Calculated properties

Ba2ZrTiO6 in No. 123 by MACE-MPA-0+D3(BJ) (machine-learned potential) => cell volume V 139.8 Å³, number of atoms in the cell 10
Ga2BN2P in No. 44 by DFT (PBEsol) => conventional cell volume (12 atoms) 138.5 Å³
TlGaBi in No. 194 by r2SCAN meta-GGA => cell volume V 164.3 Å³, number of atoms in the cell 6, volume per atom 27.38 Å³
ZnMnTi2O6 in R3 by HSE06 hybrid DFT => unit cell volume (hexagonal axes) 317.1 Å³, number of formula units Z 3, volume per atom 10.57 Å³
C15 LaRh2 by MS2 => volume of the unit cell (24 atoms) 438.0 Å³
LiYCdTe3 in No. 160 by r²SCAN+rVV10 => unit cell volume (hexagonal axes, Z = 3) 583.6 Å³
PtInS4 in No. 11 by r²SCAN+rVV10 => volume of the conventional unit cell 519.8 Å³, number of formula units Z 4
Ge3N4 in No. 220 by PW91 => conventional cell volume (28 atoms) 331.8 Å³